DFT results

DFT (r2SCAN) gives Ti2Ni2Au in P4/mbm a N(E) within ~0.2 eV of E_F of 0.579 states/eV per atom. DFT (r2SCAN) predicts that dreyerite (bismuth vanadate) (at T = 300 K) has a wavenumber below which vibrational modes carry 50% of the heat current of 66 1/cm and a wavenumber below which vibrational modes carry 90% of the heat current of 321 1/cm. r2SCAN and r2SCAN+rVV10 gives Ag2ScAlTe4 in I-4 an electronic contribution to the dielectric constant of 7.71, a lattice contribution to the static dielectric constant of 2.15, a n of 2.78, a linear birefringence of 0.005, an optical reflectivity at photon energies below E_g of 0.221 and an electronic polarisability of 42.0 Å³ per formula unit. r2SCAN+rVV10 gives Ba7Sn4Sb3O21 in R-3m a mass density of 7.00 g/cm³, an energy relative to competing phases of 33 meV atom⁻¹, a cohesive energy (E_coh) of 5.21 eV atom⁻¹ and a Fermi-level density of states of 0.07 per eV per atom. DFT (r2SCAN) gives Ca5ZnGa4 in P4/mmm a hyperbolic bandwidth of 0.00 eV and an average interband contribution to Im(ε) in the 800–2500 nm range of 21. r2SCAN+rVV10 predicts that C32H30Si2 in P-1 has a m_e* of 1.90 mₑ. When InI (Cmcm) is measured, the formation enthalpy is -116 kJ/mol (298 K). PBE0 gives indium(I) iodide in Cmcm a formation energy per atom of -0.55 eV atom⁻¹. DFT (r2SCAN) predicts that CePd2GeSi in I4mm has a formation energy per atom of -0.89 eV atom⁻¹. r2SCAN+rVV10 gives LiZnBr3 in P2_1/m a b-axis electron effective mass of 0.33 mₑ, an electron effective mass along [100] of 0.38 mₑ and an electron effective mass perpendicular to the ab plane of 0.49 mₑ. DFT (r2SCAN) predicts that V2Ni6Pt in C2/m has a formation energy per atom of -0.23 eV atom⁻¹. r2SCAN+rVV10 gives C10H16Ag2I4N4 in P-1 an elastic stiffness constant C45 of -1.5 GPa, an elastic stiffness constant C46 of -0.9 GPa and an elastic stiffness constant C56 of -0.5 GPa. BLYP gives Na2In3BrCl4 in C2/m a theoretical band gap of 2.55 eV. DFT (r2SCAN) predicts that ReRh2 in Cmcm has a N(E) within ~0.2 eV of E_F of 0.602 states/eV per atom. hybrid DFT (HSE06) predicts that AgTeF6 in Fm-3m has a N(E) within ~0.2 eV of E_F of 0.162 states/eV per atom. DFT (r2SCAN) predicts that Na2BeSnAs2 in P3m1 has an electron effective mass in the ab plane of 0.43 mₑ and an electron effective mass along c of 0.41 mₑ. DFT (r2SCAN) predicts that Mg3CuN in Pm-3m has a formation energy per atom of -0.32 eV atom⁻¹.